DFT results

Crystal  Symmetry  System  Theory  Calculated band gap [eV]  experimental value
gadolinium metaborate  Cc, No. 9  -  HSE06  6.5  -
Sb₄O₂S₂TeSe  P1̄, No. 2  ordered, space group P1̄, 100% unlike pairs  LC-ωPBE  5.5  -
AgMnUSe₄  Imma, No. 74  -  HSE06  0.0  -
SrMgH₄  Cmc2₁, No. 36  -  HSE06  3.7  -
CaGeS2  Pmn21  -  HSE06  1.6  -
wurtzite CdO  P63mc  +2% uniaxial strain along [1-100]  SOGGA  0.0  unstrained CdO (Fm-3m): optical gap = 2.1 eV (mostly optical values, may exceed electronic gap)
Sc8(CN2)3N6  P-31m  -  HSEsol  3.0  -
ordered MgSn₀.₅Ge₀.₅As₂  I4̄, No. 82  -  HSE06  1.4  -
ZnB₂S₄O₁₆  P2₁/c, No. 14  -  HSE06  7.5  -
Al₆P₅As  C222, No. 21  +1.6% uniaxial deformation along [010]  BEEF-vdW  1.7  -
C₁₀H₁₈N₂O₈Zn  P2₁/c, No. 14  -  r2SCAN+rVV10  3.4  -
La₃NPBi(010)  P2₁/m, No. 11  slab thickness = 8.6 Å  r2SCAN+SOC  0.6  -
BiSe₂Cl₄  P1̄, No. 2  -  HSE06+D3  1.8  -